Formula	Space group	Theory	Result
Al2Fe6B	P-62m, No. 189	r2SCAN	ΔE_hull 64 meV per atom; cohesive energy per atom 4.76 eV per atom; D(EF) 0.60 per eV per atom; band value of the electronic specific heat coefficient 12.78 mJ/(mol K²); theoretical density 6.40 g/cc
Sn4ZnNi15	P4/mmm, No. 123	r2SCAN	ΔE_hull 14 meV per atom; cohesive energy per atom 4.33 eV per atom; D(EF) 0.62 per eV per atom; band value of the electronic specific heat coefficient 29.0 mJ/(mol K²); theoretical density 9.63 g/cc; DFT+SOC formation energy -0.119 eV per atom
Au5Ag6	C2/m, No. 12	r2SCAN	ΔE_hull 58 meV per atom; cohesive energy per atom 3.14 eV per atom; D(EF) 0.26 per eV per atom; band value of the electronic specific heat coefficient 6.7 mJ/(mol K²); theoretical density 13.64 g/cc; DFT+SOC formation energy -0.016 eV per atom
In3La2Ba	P4/mmm, No. 123	r2SCAN	ΔE_hull 38 meV per atom; cohesive energy per atom 3.44 eV per atom; D(EF) 0.69 per eV per atom; band value of the electronic specific heat coefficient 9.84 mJ/(mol K²); theoretical density 6.29 g/cc
Hf4PS5	C2/m	r2SCAN	ΔE_hull 32 meV per atom; cohesive energy per atom 6.04 eV per atom; D(EF) 0.32 per eV per atom; band value of the electronic specific heat coefficient 7.5 mJ/(mol K²); theoretical density 7.35 g/cc; DFT+SOC formation energy -1.676 eV per atom
Pd8Mn2Sc	C2/m, No. 12	r2SCAN	ΔE_hull 30 meV per atom; cohesive energy per atom 4.48 eV per atom; D(EF) 0.31 per eV per atom; band value of the electronic specific heat coefficient 7.9 mJ/(mol K²); theoretical density 9.98 g/cc
Pd2GeSb	P21/c, No. 14	r2SCAN	ΔE_hull 46 meV per atom; cohesive energy per atom 4.04 eV per atom; D(EF) 0.37 per eV per atom; band value of the electronic specific heat coefficient 3.48 mJ/(mol K²); theoretical density 9.16 g/cc; DFT+SOC formation energy -0.378 eV per atom
Ca3NiAl3Sn2	P-62m	r2SCAN	ΔE_hull 131 meV per atom; cohesive energy per atom 3.63 eV per atom; D(EF) 0.32 per eV per atom; band value of the electronic specific heat coefficient 6.84 mJ/(mol K²); theoretical density 4.13 g/cc; DFT+SOC formation energy -0.494 eV per atom
Bi6Rh7Y4	Im-3m, No. 229	r2SCAN	ΔE_hull 6 meV per atom; cohesive energy per atom 4.66 eV per atom; D(EF) 0.47 per eV per atom; band value of the electronic specific heat coefficient 18.7 mJ/(mol K²); theoretical density 10.86 g/cc; DFT+SOC formation energy -0.598 eV per atom
GaRh5Zr2B2	P4/mbm, No. 127	r2SCAN	ΔE_hull 15 meV per atom; cohesive energy per atom 6.25 eV per atom; D(EF) 0.36 per eV per atom; band value of the electronic specific heat coefficient 8.5 mJ/(mol K²); theoretical density 9.73 g/cc
UNi2B2C	I4/mmm	r2SCAN	ΔE_hull 0.0 meV per atom; cohesive energy per atom 6.23 eV per atom; D(EF) 0.79 per eV per atom; band value of the electronic specific heat coefficient 11.22 mJ/(mol K²); theoretical density 10.01 g/cc; DFT+SOC formation energy -0.451 eV per atom
Zn15Au	P-6m2, No. 187	r2SCAN	ΔE_hull 8 meV per atom; cohesive energy per atom 1.63 eV per atom; D(EF) 0.16 per eV per atom; band value of the electronic specific heat coefficient 6.1 mJ/(mol K²); theoretical density 8.56 g/cc; DFT+SOC formation energy -0.040 eV per atom
Zr5Zn4	P63/mcm	r2SCAN	ΔE_hull 55 meV per atom; cohesive energy per atom 4.05 eV per atom; D(EF) 0.68 per eV per atom; band value of the electronic specific heat coefficient 14.40 mJ/(mol K²); theoretical density 6.92 g/cc
Bi2Zr	Pnnm, No. 58	r2SCAN+rVV10	ΔE_hull 0.0 meV per atom; cohesive energy per atom 4.08 eV per atom; D(EF) 0.21 per eV per atom; band value of the electronic specific heat coefficient 1.50 mJ/(mol K²); theoretical density 10.5 g/cc; DFT+SOC formation energy -0.360 eV per atom
Zn2Au9MgCa2	C222, No. 21	r2SCAN	ΔE_hull 5 meV per atom; cohesive energy per atom 3.36 eV per atom; D(EF) 0.24 per eV per atom; band value of the electronic specific heat coefficient 8.0 mJ/(mol K²); theoretical density 12.62 g/cc; DFT+SOC formation energy -0.534 eV per atom
NbRh4Pt4	I4/mmm	r2SCAN	ΔE_hull 0.0 meV per atom; cohesive energy per atom 6.03 eV per atom; D(EF) 0.81 per eV per atom; band value of the electronic specific heat coefficient 17.10 mJ/(mol K²); theoretical density 16.1 g/cc; DFT+SOC formation energy -0.357 eV per atom
TaMo3	Imma	r2SCAN	ΔE_hull 1 meV per atom; cohesive energy per atom 6.35 eV per atom; D(EF) 0.40 per eV per atom; band value of the electronic specific heat coefficient 3.76 mJ/(mol K²); theoretical density 12.05 g/cc; DFT+SOC formation energy -0.142 eV per atom
Zn7Ir3	C2/m, No. 12	r2SCAN	ΔE_hull 50 meV per atom; cohesive energy per atom 3.42 eV per atom; D(EF) 0.26 per eV per atom; band value of the electronic specific heat coefficient 6.1 mJ/(mol K²); theoretical density 12.6 g/cc; DFT+SOC formation energy -0.237 eV per atom
Cu3Rb4Br10	I4/mmm, No. 139	r2SCAN+rVV10	ΔE_hull 11 meV per atom; cohesive energy per atom 2.96 eV per atom; D(EF) 0.30 per eV per atom; band value of the electronic specific heat coefficient 11.9 mJ/(mol K²); theoretical density 4.59 g/cc
Ga5Cu2La	Immm, No. 71	r2SCAN	ΔE_hull 49 meV per atom; cohesive energy per atom 3.62 eV per atom; D(EF) 0.26 per eV per atom; band value of the electronic specific heat coefficient 4.88 mJ/(mol K²); theoretical density 7.30 g/cc
VBaN3	Cmcm, No. 63	r2SCAN	ΔE_hull 65 meV per atom; cohesive energy per atom 5.21 eV per atom; D(EF) 0.12 per eV per atom; band value of the electronic specific heat coefficient 1.45 mJ/(mol K²); theoretical density 4.90 g/cc
Pb2Cs3Cl9	P-3m1, No. 164	r2SCAN+rVV10	ΔE_hull 36 meV per atom; cohesive energy per atom 3.16 eV per atom; D(EF) 0.04 per eV per atom; band value of the electronic specific heat coefficient 1.5 mJ/(mol K²); theoretical density 4.21 g/cc; DFT+SOC formation energy -1.671 eV per atom
NiCoMnSb	F-43m, No. 216	r2SCAN	ΔE_hull 171 meV per atom; cohesive energy per atom 3.90 eV per atom; D(EF) 0.58 per eV per atom; band value of the electronic specific heat coefficient 5.44 mJ/(mol K²); theoretical density 8.79 g/cc; DFT+SOC formation energy -0.110 eV per atom
Zn4PtRh2	I4/mmm, No. 139	r2SCAN	ΔE_hull 20 meV per atom; cohesive energy per atom 3.70 eV per atom; D(EF) 0.17 per eV per atom; band value of the electronic specific heat coefficient 2.80 mJ/(mol K²); theoretical density 10.53 g/cc; DFT+SOC formation energy -0.484 eV per atom
La2Ni4GaSi	P-3m1	r2SCAN	ΔE_hull 23 meV per atom; cohesive energy per atom 4.81 eV per atom; D(EF) 0.72 per eV per atom; band value of the electronic specific heat coefficient 13.60 mJ/(mol K²); theoretical density 7.09 g/cc
Cu2RhSc3	P-3m1, No. 164	r2SCAN	ΔE_hull 6 meV per atom; cohesive energy per atom 4.75 eV per atom; D(EF) 0.62 per eV per atom; band value of the electronic specific heat coefficient 8.82 mJ/(mol K²); theoretical density 6.00 g/cc
ZnFeMnN	R3m, No. 160	r2SCAN	ΔE_hull 144 meV per atom; cohesive energy per atom 3.70 eV per atom; D(EF) 0.50 per eV per atom; band value of the electronic specific heat coefficient 4.68 mJ/(mol K²); theoretical density 6.87 g/cc
Ga2SrH2	P-3m1, No. 164	r2SCAN	ΔE_hull 0.0 meV per atom; cohesive energy per atom 2.94 eV per atom; D(EF) 0.03 per eV per atom; band value of the electronic specific heat coefficient 0.40 mJ/(mol K²); theoretical density 4.86 g/cc
Ir3MgCa2Si4	P-4m2, No. 115	r2SCAN	ΔE_hull 115 meV per atom; cohesive energy per atom 5.34 eV per atom; D(EF) 0.51 per eV per atom; band value of the electronic specific heat coefficient 12.0 mJ/(mol K²); theoretical density 7.57 g/cc; DFT+SOC formation energy -0.746 eV per atom
Mn2NiGe	P4/mmm	r2SCAN	ΔE_hull 42 meV per atom; cohesive energy per atom 3.97 eV per atom; D(EF) 0.57 per eV per atom; band value of the electronic specific heat coefficient 5.40 mJ/(mol K²); theoretical density 7.66 g/cc
InY6S4	Cmcm, No. 63	r2SCAN	ΔE_hull 0.0 meV per atom; cohesive energy per atom 5.35 eV per atom; D(EF) 0.44 per eV per atom; band value of the electronic specific heat coefficient 11.6 mJ/(mol K²); theoretical density 4.97 g/cc
Ga2Pt4NiMg	P4/mmm, No. 123	r2SCAN	ΔE_hull 17 meV per atom; cohesive energy per atom 5.00 eV per atom; D(EF) 0.21 per eV per atom; band value of the electronic specific heat coefficient 4.00 mJ/(mol K²); theoretical density 14.62 g/cc; DFT+SOC formation energy -0.625 eV per atom